With r²SCAN, we obtain for triclinic IrNiSe6 (P-1, No. 2) an electrons per atom (filled shells, Ni 3d) of 8.8, a band centre from the valence band top (filled shells, Ni 3d) of -1.51 eV, an electrons per atom (filled shells, Ir 5d) of 7.6, a band centre from the valence band top (filled shells, Ir 5d) of -3.21 eV, an electrons per atom (filled shells, Se 4p) of 4.2 and a band centre from the valence band top (filled shells, Se 4p) of -3.64 eV.
Calculations on monoclinic FrLiPbS2 (C2/m, No. 12) with r2SCAN+rVV10 yield an electrons per atom (filled shells, Pb 6s) of 1.8, a band centre from the valence band top (filled shells, Pb 6s) of -6.97 eV, an electrons per atom (filled shells, Pb 6p) of 1.8, an electrons per atom (filled shells, S 3p) of 5.0 and a band centre from the valence band top (filled shells, S 3p) of -1.59 eV.
With r2SCAN+U+rVV10, we obtain for trigonal Ag2Cl8Cs3Mn (P-3m1, No. 164) an electrons per atom (filled shells, Cs 5p) of 6.0, a band centre from the Fermi level (filled shells, Cs 5p) of -6.97 eV, an electrons per atom (filled shells, Ag 4d) of 9.8, a band centre from the Fermi level (filled shells, Ag 4d) of -2.44 eV, an electrons per atom (filled shells, Mn 3d) of 5.1 and a band centre from the Fermi level (filled shells, Mn 3d) of -3.81 eV.
With r²SCAN, we obtain for hexagonal Ga7La2Pt12 (P-6, No. 174) an electrons per atom (filled shells, La 5d) of 2.0, a band centre from the Fermi level (filled shells, La 5d) of -3.16 eV, an electrons per atom (filled shells, La 4f) of 0.2, a band centre from the Fermi level (filled shells, La 4f) of -2.24 eV, an electrons per atom (filled shells, Pt 5d) of 9.0 and a band centre from the Fermi level (filled shells, Pt 5d) of -3.48 eV.
With r2SCAN+U, we obtain for orthorhombic CdMgO8Pu2 (Cmmm, No. 65) an electrons per atom (filled shells, O 2p) of 4.6 and a band centre from the valence band top (filled shells, O 2p) of -2.73 eV.
With r²SCAN, we obtain for triclinic Ag2O7W2 (P-1, No. 2) an electrons per atom (filled shells, Ag 4d) of 9.8, a band centre from the valence band top (filled shells, Ag 4d) of -1.97 eV, an electrons per atom (filled shells, W 5d) of 3.1, a band centre from the valence band top (filled shells, W 5d) of -5.20 eV, an electrons per atom (filled shells, O 2p) of 4.8 and a band centre from the valence band top (filled shells, O 2p) of -3.71 eV.
Calculations on orthorhombic MnRh4Zn3 (Pmmm, No. 47) with r²SCAN yield an electrons per atom (filled shells, Mn 3d) of 5.5, a band centre from the Fermi level (filled shells, Mn 3d) of -2.84 eV, an electrons per atom (filled shells, Rh 4d) of 8.6, a band centre from the Fermi level (filled shells, Rh 4d) of -2.22 eV, an electrons per atom (filled shells, Zn 3d) of 10 and a band centre from the Fermi level (filled shells, Zn 3d) of -6.79 eV.
Calculations on tetragonal As3Cd4Cs (P4/mmm, No. 123) with r2SCAN+rVV10 yield an electrons per atom (filled shells, As 4p) of 4.6 and a band centre from the valence band top (filled shells, As 4p) of -2.35 eV.
Calculations on RuAl3 (Cmcm) with r²SCAN yield an electrons per atom (filled shells, Ru 4d) of 7.7, a band centre from the Fermi level (filled shells, Ru 4d) of -2.63 eV, an electrons per atom (filled shells, Al 3p) of 2.0 and a band centre from the Fermi level (filled shells, Al 3p) of -3.98 eV.
With r2SCAN+U+rVV10, we obtain for monoclinic Cl6CsFe2 (C2, No. 5) an electrons per atom (filled shells, Cs 5p) of 6.0, a band centre from the valence band top (filled shells, Cs 5p) of -7.04 eV, an electrons per atom (filled shells, Fe 3d) of 6.0, a band centre from the valence band top (filled shells, Fe 3d) of -4.88 eV, an electrons per atom (filled shells, Cl 3p) of 5.6 and a band centre from the valence band top (filled shells, Cl 3p) of -2.61 eV.
Calculations on 18H-SiC (P3m1) with r²SCAN yield an electrons per atom (filled shells, Si 3p) of 2.0, an electrons per atom (filled shells, C 2p) of 3.8 and a band centre from the valence band top (filled shells, C 2p) of -3.69 eV.
With r2SCAN+rVV10, we obtain for Sr2BiInS5 (Cmc21) an electrons per atom (filled shells, S 3p) of 5.0 and a band centre from the valence band top (filled shells, S 3p) of -2.09 eV.